Simulation summary

r2SCAN meta-GGA gives Fe₂H₁₄Mg₃ in P3̄ a density of 2.48 g/cm³, an energy above competing phases of 127 meV/atom and a cohesive energy of 2.58 eV/atom.
r2SCAN meta-GGA gives Ba₂F₁₀Pb₂Zn in I4/mmm a density of 6.55 g/cm³, an energy above competing phases of 4 meV/atom and a cohesive energy of 4.55 eV/atom.
r2SCAN meta-GGA predicts that LaMnFeSi2 in I-4m2 has a density of 5.80 g/cm³ and a cohesive energy of 4.77 eV/atom.
r2SCAN meta-GGA gives K2TlSb2 in Pnma a density of 4.46 g/cm³, an energy above competing phases of 32 meV/atom and a cohesive energy of 2.21 eV/atom.
r2SCAN meta-GGA predicts that LaO₄V in I4₁/a (spin-restricted) has a density of 5.22 g/cm³ and a cohesive energy of 6.60 eV/atom.
r2SCAN+rVV10 gives Ba₃NaRu in P6₃/mmc a density of 4.15 g/cm³ and a cohesive energy of 2.73 eV/atom.
r2SCAN+D4 gives AsF₆NS₂ in C2/m a density of 2.86 g/cm³ and an energy above competing phases of 65 meV/atom. When it is measured, the density is 2.66 g/cm³ (monoclinic, single crystal, 293 K, X-ray density, X-ray diffraction).
r2SCAN meta-GGA gives Pd₈Pt₁₁Zn₅ in P4/mmm a density of 15.67 g/cm³, an energy above competing phases of 24 meV/atom, a cohesive energy of 4.58 eV/atom and a states at Fermi level of 0.91 per eV per atom.
r2SCAN+rVV10 gives AgCl₆PdRb₂ in Fm3̄m a density of 3.97 g/cm³, an energy above competing phases of -9 meV/atom, a cohesive energy of 3.13 eV/atom and a states at Fermi level of 0.17 per eV per atom.
r2SCAN meta-GGA predicts that H₂Sr in Fm3̄m has a density of 2.96 g/cm³, an energy above competing phases of 28 meV/atom and a cohesive energy of 2.79 eV/atom. In the lab, H2Sr (Pnma) shows a cohesive energy of 2.69 eV per atom. In the lab, H2Sr (orthorhombic, Pnma) shows a density of 3.26 g/cm³.
r2SCAN+rVV10 gives Ag₂O₃Te in P2₁/c a density of 7.37 g/cm³, an energy above competing phases of 41 meV/atom and a cohesive energy of 3.57 eV/atom.
r2SCAN meta-GGA predicts that Sr2Ir3Zn14 in R-3m has a density of 8.84 g/cm³, a cohesive energy of 2.71 eV/atom and a states at Fermi level of 0.49 per eV per atom.
r2SCAN meta-GGA predicts that Al3BC3 in P63/mmc has a density of 2.67 g/cm³, an energy above competing phases of 6 meV/atom and a cohesive energy of 5.90 eV/atom. Experiment gives Al3BC3 (phase not stated) a density of 2.58 g/cm³ (ceramic).
GGA-PBEsol gives CoNiBe2 in Fm-3m a density of 6.64 g/cm³ and a states at Fermi level of 0.36 per eV per atom.
GGA-PBE predicts that hexagonal FeGe in P6/mmm has a density of 7.42 g/cm³, an energy above competing phases of -2 meV/atom, a cohesive energy of 4.45 eV/atom and a states at Fermi level of 0.75 per eV per atom.
r2SCAN meta-GGA gives CdI2-type Cl₂V in P3̄m1 a density of 3.00 g/cm³, an energy above competing phases of -193 meV/atom and a cohesive energy of 4.14 eV/atom. Experimentally, it has a density of 3.09 g/cm³ (hexagonal) and a cohesive energy of 3.98 eV per atom (heats of formation).
r2SCAN meta-GGA gives Mg₂Nb in P4/nmm a density of 3.74 g/cm³, an energy above competing phases of 112 meV/atom, a cohesive energy of 3.17 eV/atom and a states at Fermi level of 0.55 per eV per atom.
r2SCAN+rVV10 predicts that SnGe4Te5 in P1 has a density of 6.15 g/cm³ and a cohesive energy of 3.30 eV/atom.
GGA-PBE predicts that F₅YZn in I4̄m2 has a density of 3.21 g/cm³, an energy above competing phases of 41 meV/atom and a cohesive energy of 4.88 eV/atom.
r2SCAN+rVV10 gives AgGaI₄ in Pmn2₁ a density of 5.04 g/cm³, an energy above competing phases of -29 meV/atom and a cohesive energy of 2.48 eV/atom.
GGA-PBEsol gives BaPt5Si in P4/mmm a density of 15.50 g/cm³ and a states at Fermi level of 0.48 per eV per atom.
r2SCAN meta-GGA gives CuLaO₆PtSr in R3 a density of 7.93 g/cm³ and a cohesive energy of 5.19 eV/atom.
r2SCAN meta-GGA predicts that ClPSr₂ in R3̄m has a density of 3.33 g/cm³, an energy above competing phases of -35 meV/atom and a cohesive energy of 4.02 eV/atom.
r2SCAN meta-GGA predicts that Cd₃Sm in P6₃/mmc has a density of 8.31 g/cm³, an energy above competing phases of 63 meV/atom and a states at Fermi level of 0.83 per eV per atom.